Computed values

[r²SCAN+rVV10] ScLuO2I2 in C2/m: average electron effective mass = 2.30 m₀
[hybrid DFT (HSE06)] ordered AlP0.6As0.4 in R3m: average electron effective mass = 0.32 m₀
[r²SCAN+U] Fe3Ca2O8 in P-1: average electron effective mass = 3.10 m₀
[DFT (r2SCAN)] Pt2Sr3O6 in C2/c: average electron effective mass = 5.60 m₀
[r²SCAN+rVV10] C14H11ClN2O4S in P21: average electron effective mass = 3.00 m₀
[DFT (r2SCAN)] InNa6F12 in R-3: average electron effective mass = 3.80 m₀
[DFT (r2SCAN)] BaCmSi4N7 in P63mc: average electron effective mass = 0.50 m₀
[DFT (r2SCAN)] SnSi5C6 in Pmm2: average electron effective mass = 0.29 m₀
[DFT (r2SCAN)] Cr2Na3SbS6 in C2/m: average electron effective mass = 1.60 m₀
[r²SCAN+rVV10] C2H4BrN3 in P21/c: average electron effective mass = 7.30 m₀
[DFT (r2SCAN)] BeLi2Si in F-43m: average electron effective mass = 0.41 m₀
[DFT (r2SCAN)] InNa3P2 in Ibam: average electron effective mass = 0.16 m₀
[DFT (r2SCAN)] RbLi2I3O9 in P21/c: average electron effective mass = 5.30 m₀
[DFT (r2SCAN)] Li6H4O in Cmcm: average electron effective mass = 0.75 m₀
[DFT (LDA)] lithium zinc arsenide in P4/nmm: average electron effective mass = 0.39 m₀
[r²SCAN+D4+SOC] Cs2NaNF6 in Fm-3m: average electron effective mass = 1.64 m₀